| Crystal | Space group | Theory | Result |
|---|---|---|---|
| AuZn$_2$ | C2/m | r²SCAN | conventional cell volume (12 atoms) 183.4 Å³ |
| STeTi | C2/m | rVV10 | conventional cell volume 297.9 Å³; number of atoms in the cell 12; volume per atom 24.82 Å³ |
| CoFe$_3$Sc$_2$ | P4$_3$32 | r²SCAN | conventional cell volume (Z = 4) 347.0 Å³; volume per atom 14.46 Å³ |
| AgAl$_5$Ti | Cm | r2SCAN+rVV10 | conventional cell volume 228.0 Å³; number of formula units Z 2; volume per atom 16.28 Å³ |
| B$_2$HfMnO$_6$ | C2 | r2SCAN+U | conventional cell volume 414.0 Å³; number of formula units Z 4 |
| MgHg2ZnTe2S2 | Fmm2 | HSE06 | conventional cell volume 898.6 Å³; number of formula units Z 4 |
| CdIn$_2$Se$_4$ | P4$_1$22 | r2SCAN+rVV10 | conventional cell volume (28 atoms) 738.1 Å³ |
| Cl$_4$Cs$_2$O$_2$U | C2/m | PBEsol | conventional cell volume 515.5 Å³; number of atoms in the cell 18 |
| O$_6$TeW | P4mm | r²SCAN | conventional cell volume 108.2 Å³; number of formula units Z 1 |
| O$_2$PbSn | Imma | r2SCAN+rVV10 | conventional cell volume (16 atoms) 298.2 Å³; volume per atom 18.64 Å³ |
| I$_3$P$_{11}$ | Cm | r2SCAN+rVV10 | conventional cell volume 731.6 Å³; number of atoms in the cell 28 |
| Al$_2$Se$_3$ | Cm | r²SCAN | conventional cell volume (10 atoms) 253.0 Å³ |
| In$_3$PSb$_2$ | P-3m1 | PBEsol | conventional cell volume (Z = 1) 150.1 Å³; volume per atom 25.02 Å³ |
| InNaO$_2$ | R-3m | PBE | conventional cell volume (hexagonal axes) 157.2 Å³; number of formula units Z 3 |
| HfVSi4 | Amm2 | PBE | conventional cell volume (12 atoms) 177.5 Å³; volume per atom 14.79 Å³ |
| AuLaSr$_2$ | P4mm | r²SCAN | conventional cell volume (Z = 1) 156.9 Å³; volume per atom 39.22 Å³ |
| luberoite (Pt$_5$Se$_4$) | - | PBE+D3 | conventional cell volume 333.5 Å³; number of atoms in the cell 18 |
| CdO$_4$Se | Cmcm | PBE+U | conventional cell volume 350.9 Å³; number of formula units Z 4; volume per atom 14.62 Å³ |
| Cu2MoO4(O2) | P2/c | r²SCAN | conventional cell volume (Z = 2) 240.5 Å³ |
| Br$_2$Lu$_2$Pb | R-3m | rVV10 | conventional cell volume (hexagonal axes) 457.4 Å³; number of atoms in the cell 15 |
| SrAgAs | P-6m2 | LDA | conventional cell volume (Z = 1) 70.95 Å³ |
| Zn4Te3S | P-43m | PBE+U+D3(BJ) | conventional cell volume 207.7 Å³; number of formula units Z 1; volume per atom 25.97 Å³ |
| BaK2S2 | P-3m1 | PBEsol | conventional cell volume (Z = 1) 158.4 Å³ |
| LiOsF6 | R-3 | PET-OMat-S (machine-learned potential) | conventional cell volume (hexagonal axes) 333.3 Å³; number of atoms in the cell 24 |
| cubic Cl$_3$CsPb | - | RPBE | conventional cell volume (5 atoms) 201.1 Å³ |
| InCu2Sn4 | R-3m | r²SCAN | conventional cell volume (hexagonal axes, 21 atoms) 482.7 Å³ |
| TaMo2WCN3 | P3m1 | PBE | conventional cell volume (Z = 1) 83.72 Å³; volume per atom 10.47 Å³ |
| AsB$_8$N$_2$P$_3$Sb$_2$ | C2 | r²SCAN | conventional cell volume (Z = 2) 365.6 Å³ |
| TiN | Pm-3m | SCAN+rVV10 | conventional cell volume (6 atoms) 69.24 Å³ |
| Dy$_5$Ru$_2$Te$_2$ | Cmcm | r²SCAN | conventional cell volume 925.9 Å³; number of formula units Z 4 |
| Al$_4$Ru$_3$ | Cm | PBE | conventional cell volume 210.1 Å³; number of atoms in the cell 14; volume per atom 15.00 Å³ |
| Ag$_2$NbRh | P4/mmm | PBEsol | conventional cell volume (4 atoms) 64.19 Å³; volume per atom 16.05 Å³ |